At the PBEsol level, cubic Ni3Ag5Au4In4 (P-43m, No. 215) shows a cell volume V of 263.1 Å³, a number of atoms in the cell of 16 and a volume per atom of 16.44 Å³. At the HSE06 level, rhombohedral Na3Ag3As2 (R-3m, No. 166) shows a unit cell volume (hexagonal axes, 24 atoms) of 570.7 Å³ and a volume per atom of 23.78 Å³. According to r2SCAN+rVV10, La2ZnRhSe6 (R-3m) has a unit cell volume (hexagonal axes, 30 atoms) of 760.8 Å³. According to PBEsol, TiCrCo2Sb2 (R3m) has a unit cell volume (hexagonal axes, Z = 3) of 289.9 Å³ and a volume per atom of 16.11 Å³. According to PET-OMat-S (machine-learned potential), tetragonal TiRh4Al5 (P4/mmm, No. 123) has a unit cell volume of 141.1 Å³, a number of atoms in the cell of 10 and a volume per atom of 14.11 Å³. At the HSE06 level, Ti5Co6Cu (Immm) shows a volume of the conventional unit cell (24 atoms) of 296.1 Å³. According to r2SCAN, CsErP4O12 (P21/c) has a cell volume V (72 atoms) of 964.1 Å³. At the r2SCAN level, orthorhombic BeSiP2 (Pna2_1, No. 33) shows a cell volume of 801.1 Å³ and a number of formula units Z of 12. According to r2SCAN+rVV10, AgGaNb2S5 (Pmn21) has a volume of the unit cell of 680.0 Å³, a number of atoms in the cell of 36 and a volume per atom of 18.89 Å³. At the r2SCAN+rVV10 level, C6H10O3N2·H2O (P1) shows a conventional cell volume of 187.2 Å³ and a number of atoms in the cell of 24. At the r2SCAN level, orthorhombic YAl (Cmcm, No. 63) shows a cell volume of 198.6 Å³, a number of formula units Z of 4 and a volume per atom of 24.83 Å³. According to MACE-MPA-0 (machine-learned potential), Sr5CdO6 (C2/m) has a unit-cell volume of 404.1 Å³ and a number of atoms in the cell of 24. At the Stillinger-Weber (force field) level, monoclinic Cd3Zn2Se4Te (Cm, No. 8) shows a unit cell volume of 535.4 Å³ and a number of formula units Z of 2. At the MACE-MPA-0 (machine-learned potential) level, rhombohedral Al5P2As2Sb (R3m, No. 160) shows a unit cell volume (hexagonal axes) of 697.9 Å³, a number of atoms in the cell of 30 and a volume per atom of 23.26 Å³. According to r2SCANh, Ag8Ga7AlSe8S8 (P1) has a unit cell volume of 736.6 Å³ and a number of formula units Z of 1. According to r2SCAN+rVV10, tetragonal CsMgAs (P4/nmm, No. 129) has a cell volume V (Z = 2) of 181.3 Å³ and a volume per atom of 30.21 Å³. According to r2SCAN, rhombohedral Ca4In3 (R-3m, No. 166) has a volume of the unit cell (hexagonal axes, Z = 3) of 669.3 Å³. According to SevenNet-l3i5 (machine-learned potential), hexagonal Ti3Ir2CoAl3 (P-62m, No. 189) has a cell volume (Z = 1) of 131.0 Å³ and a volume per atom of 14.55 Å³. According to PET-OMat-S (machine-learned potential), hexagonal VNiSi (P-62m, No. 189) (remark: not the ground state) has a unit cell volume of 110.4 Å³ and a number of formula units Z of 3. At the PBEsol level, trigonal BeSnSSe (P3m1, No. 156) shows a cell volume (4 atoms) of 94.27 Å³. At the HSE06 level, tetragonal Sn4GeTe5 (I4, No. 79) shows a cell volume of 627.6 Å³ and a number of formula units Z of 2. According to r2SCAN+D3(BJ), BeMgCd2Te4 (P-42m) has a cell volume V (Z = 1) of 246.2 Å³ and a volume per atom of 30.78 Å³. At the r2SCAN level, monoclinic NiPt3 (C2/m, No. 12) shows a unit cell volume (8 atoms) of 115.2 Å³ and a volume per atom of 14.40 Å³. According to LDA, tetragonal Ca4Bi2O (I4/mmm, No. 139) has a conventional cell volume of 348.1 Å³, a number of atoms in the cell of 14 and a volume per atom of 24.86 Å³.